First-principles data

formula & space group & method & remark & magnetic moment [μB per formula unit] \\
\hline
DyRe2Fe10 & Immm, no. 71 & r²SCAN & 4f moments left out & 23.78 \\
Sc2Cl3 & C2/m, no. 12 & r²SCAN+rVV10 & - & 0.00 \\
Na2CaPuCl8 & P2/m, no. 10 & r²SCAN+U & - & 4.00 \\
Ti2Fe3Pt4 & C2/m & HSE & - & 9.39 \\
LiZnVO4 & P4122, no. 91 & r²SCAN & - & 0.00 \\
CsFeO2 & I-42d, no. 122 & HSE & - & 0.00 \\
HfFe2Ni3 & Imm2, no. 44 & DFT-LDA & another spin order may be lower & 5.29 \\
1T-FeCl2 & P-3m1, no. 164 & r²SCAN & other calculations of this phase find no net moment & 4.00 \\
Ni2GeMoRe2O14 & P-31c, no. 163 & r²SCAN+U+rVV10 & - & 0.00 \\
V2Bi2Al2O9 & Pbam & PBE+U & - & 0.00 \\
In2FeF4 & I4/mmm, no. 139 & r²SCAN+rVV10 & other calculations of this phase find no net moment & 4.02 \\
Ba5In2Ga2Sn4Br2 & R-3m, no. 166 & r²SCAN+rVV10 & - & 0.00 \\
UAsSe & P4/nmm, no. 129 & WC & - & 2.25 \\
BaCuF6 & R-3m, no. 166 & WC & - & 1.00 \\
SrWN3 & C2/m & r²SCAN & - & 0.00 \\
Ca2TiReO6 & P-1, no. 2 & r²SCAN & - & 0.00 \\